WLu2O6 (P212121, no. 19), Mn-for-W substitution by r2SCAN with HSE06 band edges -> charge-state transition level (+/0) referenced to the VBM 0.94 eV, charge-state transition level (+/0) under the CBM 4.03 eV, charge-state transition level (0/−) referenced to the VBM 1.53 eV, charge-state transition level (0/−) under the CBM 3.43 eV, charge-state transition level (−/2−) referenced to the VBM 1.95 eV, charge-state transition level (−/2−) under the CBM 3.02 eV
Sn2RuSc8 (Immm, no. 71) by r2SCAN -> NN Sc–Ru separation 2.54 Å, NN Sc–Sn separation 3.11 Å, nearest-neighbour spacing d(Sc–Sc) 3.16 Å
CuP2Se (Pbca, no. 61), I-for-Se substitution by r2SCAN+rVV10 with HSE06 band edges -> charge-state transition level (+/0) referenced to the VBM 0.61 eV, charge-state transition level (+/0) under the CBM 0.85 eV
La2BaSb2 (P4/mbm, no. 127) by r2SCAN+rVV10 -> 5p-projected electron count per Ba site in the occupied bands 5.9, normalized first moment of the occupied Ba 5p projected density of states about EF -13.94 eV, 5d-projected electron count per La site in the occupied bands 2.2, 4f-projected electron count per La site in the occupied bands 0.2, normalized first moment of the occupied La 4f projected density of states about EF -1.59 eV, 5s-projected electron count per Sb site in the occupied bands 1.6
NbZr2C2 (C2/m, no. 12) by r2SCAN -> volume-normalized absorption cross section of a small nanosphere in water (400–700 nm) 15 μm²/μm³, volume-normalized absorption cross section of a small nanosphere in water (700–1350 nm) 7.1 μm²/μm³
CuTi2(PO4)3 (R-3c), (01-12) surface, ending in half a plane of Cu over O, from the bulk band edges by HSE06 -> E_vac − E_CBM 5.05 eV
La2NiTiO6 (P21/c) by r2SCAN+U -> vibrational Helmholtz free energy at 50 K 59 meV per atom, vibrational Helmholtz free energy at 100 K 57 meV per atom, vibrational Helmholtz free energy at 200 K 47 meV per atom, vibrational Helmholtz free energy at 298 K 29 meV per atom, vibrational Helmholtz free energy at 600 K -65 meV per atom, vibrational Helmholtz free energy at 1000 K -245 meV per atom
Th3N4 (R-3m, no. 166), electrons by HSE06 + spin-orbit coupling -> S at carrier concentration 1e+18 cm⁻³ and T = 900 K -745 uV/K, S at carrier concentration 1e+19 cm⁻³ and T = 900 K -547 uV/K, S at carrier concentration 1e+20 cm⁻³ and T = 900 K -349 uV/K, S at carrier concentration 1e+21 cm⁻³ and T = 900 K -159 uV/K
NbScAs (P4/nmm, no. 129) by AM05 (remark: doubtful: it includes the strain energy of another functional's geometry) -> ΔHf -0.90 eV atom⁻¹
Ti2CrCoIr2Ga2 (P-4m2) by r2SCAN -> real part of the dielectric function at 633 nm 18, optical dielectric constant (imaginary part, 633 nm) 19
AgPdF6 (P-1) by r2SCAN and HSE06 -> wavenumber of the most intense infrared band 559 cm⁻¹, absolute infrared intensity of the most intense band 628 km/mol, combined IR intensity of all vibrational modes 2020 km/mol, maximum polar-mode LO frequency ωLO 647 cm⁻¹
Te2AsPS (C2/m) by r2SCAN+D3(BJ) -> average volume per atom 24.4 A^3/atom